Computed values

HSE06 gives tetragonal Au₂GeLa₂Pd₄ in No. 139 a computed bandgap energy of 0.00 eV.
r2SCAN predicts that rhombohedral AgF₆Pt in No. 148 (initial space group R-3) has a computed bandgap energy of 0.00 eV.
r²SCAN+U gives monoclinic Li₂O₃Ti in No. 15 a computed bandgap energy of 3.10 eV.
HSE06 predicts that monoclinic Cl₃O₁₀Se₂Yb₅ in No. 12 has a computed bandgap energy of 3.92 eV.